Calculated properties

r2SCAN+rVV10 with HSE06 band edges run on tetragonal BaO2(001) deposited on hexagonal PbI2(0001) finished: valence band discontinuity ΔE_v (positive if higher in BaO2) = 0.754 eV, conduction band discontinuity ΔE_c (positive if higher in BaO2) = 2.41 eV
r2SCAN+rVV10 with HSE06 band edges run on tetragonal Ba2SnO4(001) deposited on cubic SiC2N4(100) finished: valence band discontinuity ΔE_v (positive if higher in Ba2SnO4) = -0.09 eV, conduction band discontinuity ΔE_c (positive if higher in Ba2SnO4) = -1.23 eV
r2SCAN+rVV10 with HSE06 band edges run on rhombohedral BiFeO3(11-20) deposited on orthorhombic LaCrO3(100) finished: valence band discontinuity ΔE_v (positive if higher in BiFeO3) = -0.22 eV, conduction band discontinuity ΔE_c (positive if higher in BiFeO3) = -1.25 eV
r2SCAN+rVV10 with HSE06 band edges run on enargite Cu3AsS4(010) deposited on α-GaGeTe(0001) finished: valence band discontinuity ΔE_v (positive if higher in Cu3AsS4) = -0.818 eV, conduction band discontinuity ΔE_c (positive if higher in Cu3AsS4) = -0.653 eV